Calculated properties

TiRh<sub>10</sub>Ge<sub>5</sub> [Pm]; hybrid DFT (HSE06); unit cell volume 221.8 Å³; number of formula units Z 1
PtTi<sub>2</sub> [I4/mmm]; r2SCAN+SOC; unit cell volume (6 atoms) 94.98 Å³
NbTaSe<sub>2</sub>Te<sub>2</sub> [P3m1]; optB88-vdW; unit cell volume 154.7 Å³; number of atoms in the cell 6
PdGe<sub>2</sub>Te<sub>2</sub>I<sub>2</sub>Br<sub>2</sub> [P-3m1]; rev-vdW-DF2; unit cell volume 273.9 Å³; number of atoms in the cell 9
chalcopyrite-type LiPN<sub>2</sub>; DFT (PBE); unit cell volume 152.2 Å³; number of atoms in the cell 16; volume per atom 9.510 Å³
AlCdSiAs<sub>3</sub> [Cc]; DFT (r2SCAN); unit cell volume (Z = 4) 565.9 Å³; volume per atom 23.58 Å³
MgAg2TiS4 [I-4]; PET-OMat-S+D3(BJ) (machine-learned potential); unit cell volume 353.8 Å³; number of atoms in the cell 16; volume per atom 22.11 Å³
RuNdAsO [P4/nmm]; DFT (r2SCAN); unit cell volume (Z = 2) 140.2 Å³
gray antimony (Sb); PET-MAD-S 1.6 (machine-learned potential); unit cell volume (hexagonal axes) 190.1 Å³; number of atoms in the cell 6; volume per atom 31.68 Å³
Fe2RhPt4Cu [P4mm]; DFT (r2SCAN); unit cell volume 112.0 Å³; number of formula units Z 1
CuGe<sub>2</sub>P<sub>3</sub> [Imm2]; DFT (r2SCAN); unit cell volume (Z = 2) 229.6 Å³; volume per atom 19.13 Å³
PmUSn3 [Pmma]; DFT (r2SCAN); unit cell volume (Z = 8) 1108 Å³; volume per atom 27.70 Å³
Ba8As5F [I-4]; r2SCAN+rVV10; unit cell volume (Z = 2) 949.5 Å³; volume per atom 33.91 Å³
Mo<sub>4</sub>W<sub>3</sub>V<sub>4</sub> [C2/m]; DFT (r2SCAN); unit cell volume 326.0 Å³; number of formula units Z 2
Al<sub>3</sub>Pt<sub>4</sub>MgCa<sub>2</sub> [P-4m2]; DFT (r2SCAN); unit cell volume 189.0 Å³; number of atoms in the cell 10
NaLiS2 [P63/mmc]; PET-OMat-S (machine-learned potential); unit cell volume 156.4 Å³; number of formula units Z 2
InGaYLa [F-43m]; r2SCAN+D3(BJ); unit cell volume 421.4 Å³; number of formula units Z 4
ordered Sc<sub>0.5</sub>Al<sub>0.5</sub>N [R3m]; DFT (PBEsol); unit cell volume (hexagonal axes) 148.2 Å³; number of atoms in the cell 12; volume per atom 12.35 Å³
AlNb<sub>6</sub>As [Pm-3]; DFT (r2SCAN); unit cell volume (8 atoms) 136.9 Å³
NiCu<sub>3</sub> [R-3m]; DFT (PBEsol); unit cell volume (hexagonal axes, Z = 3) 132.8 Å³
CoFe [R-3m]; EAM (force field); unit cell volume (hexagonal axes) 67.74 Å³; number of formula units Z 3
RbPBr<sub>6</sub> [C2/m]; PET-MAD-S 1.6 (machine-learned potential) (remark: doubtful: it relaxed to a cell whose proportions differ from the given one's by over 8%); unit cell volume (Z = 2) 547.5 Å³; volume per atom 34.22 Å³
HfSTe [P6<sub>3</sub>mc]; SCAN+rVV10; unit cell volume (Z = 2) 159.5 Å³
copper cadmium germanium selenide [Fmm2]; BEEF-vdW; unit cell volume 787.8 Å³; number of formula units Z 4
rubidium [Im-3m]; rev-vdW-DF2; unit cell volume (2 atoms) 170.7 Å³; volume per atom 85.34 Å³
AlIn<sub>3</sub>NP<sub>3</sub> [Amm2]; PET-OMAD-S (machine-learned potential); unit cell volume (Z = 2) 342.8 Å³
germanium monosulfide [P6<sub>3</sub>/mmc]; r2SCAN+rVV10; unit cell volume 79.86 Å³; number of atoms in the cell 4
zirconium ditelluride [P2<sub>1</sub>/m]; MS0; unit cell volume 175.9 Å³; number of formula units Z 2; volume per atom 29.32 Å³
V<sub>3</sub>Si<sub>5</sub>C<sub>8</sub> [P3m1]; DFT (r2SCAN); unit cell volume 174.1 Å³; number of atoms in the cell 16
neodymium oxybromide [P4/nmm]; DFT (PBEsol) (remark: not the ground state); unit cell volume 117.2 Å³; number of formula units Z 2; volume per atom 19.54 Å³
Ag<sub>3</sub>Y<sub>3</sub>Cd<sub>2</sub>Mg<sub>4</sub> [Imm2]; DFT (PBEsol); unit cell volume (24 atoms) 504.1 Å³
C<sub>2</sub>H<sub>4</sub>OBr<sub>2</sub> [P2<sub>1</sub>2<sub>1</sub>2]; r2SCAN+D4; unit cell volume 264.4 Å³; number of formula units Z 2